1. ZnGeF6 (P-31c): OFR2 mean electron effective mass 0.49 m_e
2. Hg3SnTe2F6 (P-3m1): r2SCAN+rVV10 mean electron effective mass 0.53 m_e
3. Au2ZnO4 (I4_1/a): DFT-PBEsol mean electron effective mass 1.33 m_e
4. RbHgGaF6 (P312): HISS+SOC mean electron effective mass 0.74 m_e
5. CsTlSnCl6 (P312): r2SCAN+rVV10 mean electron effective mass 2.60 m_e
6. Li2WO4(IV): DFT-r2SCAN mean electron effective mass 6.60 m_e
7. Bi2ZnO4 (C2/m): r2SCAN+rVV10 mean electron effective mass 0.52 m_e
8. RbKPt2O4 (Amm2): DFT-r2SCAN mean electron effective mass 9.10 m_e
9. CaMgS2 (P4/mmm): MN12-L mean electron effective mass 0.43 m_e
10. MgMnInCl5 (C2/c): r2SCAN+U+rVV10 mean electron effective mass 1.60 m_e
11. NH4ZrSnF7 (Pmna): DFT-r2SCAN mean electron effective mass 12.00 m_e
12. Zn2Si2P3Sb (C2): DFT-HSE06 mean electron effective mass 0.29 m_e